PET-OMat-S (machine-learned potential) run on rhombohedral HfTiNi3W [R3m, rhombohedral] finished: bulk modulus = 168 GPa
r2SCAN meta-GGA run on orthorhombic Sc2CO [Pmmn, orthorhombic] finished: bulk modulus = 174 GPa
r2SCAN meta-GGA run on tetragonal Cr4Mn3 [I4/mmm, tetragonal] finished: bulk modulus = 92 GPa
r2SCAN meta-GGA run on orthorhombic DyNiGa [Pnma, orthorhombic] finished: bulk modulus = 100 GPa
r2SCAN meta-GGA run on rhombohedral Pd3CuSb8 [R-3, rhombohedral] finished: bulk modulus = 89 GPa
r2SCAN meta-GGA run on Ca2LaYMg2Ta2O12 [P1] finished: bulk modulus = 156 GPa
r²SCAN+U run on rhombohedral Ca2CoWO6 [R3, rhombohedral] finished: bulk modulus = 134 GPa
r²SCAN+rVV10 run on C4H10Cu2I2N2 [C2/c] finished: bulk modulus = 17 GPa
r²SCAN+U run on monoclinic C4AF [P2_1/m, monoclinic] finished: bulk modulus = 146 GPa
r2SCAN meta-GGA run on orthorhombic LaCo5Si3 [Cmcm, orthorhombic] finished: bulk modulus = 145 GPa
r2SCAN meta-GGA run on tetragonal Cu3ZnMn2Ge2Se8 [P-4, tetragonal] finished: bulk modulus = 59 GPa
r2SCAN meta-GGA run on SrLaPd4Ge4 [P4/mmm] finished: bulk modulus = 98 GPa
r2SCAN meta-GGA run on ThTi2O6 [C2/m] finished: bulk modulus = 161 GPa
DFT (PBEsol) run on orthorhombic TiZn4 [Imma, orthorhombic] finished: bulk modulus = 110 GPa
r2SCAN meta-GGA run on takedaite (tricalcium borate) finished: bulk modulus = 97 GPa
r2SCAN meta-GGA run on monoclinic potassium scandium pyrophosphate [P2_1/c, monoclinic] finished: bulk modulus = 44 GPa
r2SCAN meta-GGA run on tetragonal ScPt2Si2 [P4/nmm, tetragonal] finished: bulk modulus = 176 GPa
r²SCAN+U run on monoclinic FeP2O7 [P2_1, monoclinic] finished: bulk modulus = 59 GPa
r2SCAN meta-GGA run on SrAg6As2 [P4/mmm] finished: bulk modulus = 73 GPa
r2SCAN meta-GGA run on tetragonal Nb2Co2Pt [P4/mbm, tetragonal] finished: bulk modulus = 224 GPa
DFT (PBEsol) run on rhombohedral LaY3Zn3Ga [R-3m, rhombohedral], R-3m-ordered, unlike-pair fraction 50% finished: bulk modulus = 63 GPa
r2SCAN meta-GGA run on monoclinic Li4Ca2MgSi2N6 [C2/m, monoclinic] finished: bulk modulus = 109 GPa
r²SCAN+rVV10 run on orthorhombic La2AuGaSe5 [Cmc2_1, orthorhombic] finished: bulk modulus = 56 GPa
r2SCAN meta-GGA run on rhombohedral TlGaO3 [R-3, rhombohedral] finished: bulk modulus = 171 GPa